r²SCAN run on Sr2AlIrAsO3 [P4/nmm] finished: total spin moment = 0.00 μB/formula unit
r2SCAN+rVV10 run on UTe4Br5 [P-1] finished: total magnetic moment per formula unit = 0.00 μB
r²SCAN run on CrNb15O13 [P4/mmm] (remark: the magnetic order is undecided) finished: total magnetic moment per formula unit = 2.85 μB
r²SCAN run on Fe2CoNi [P4/mmm] finished: total magnetic moment per formula unit = 8.67 μB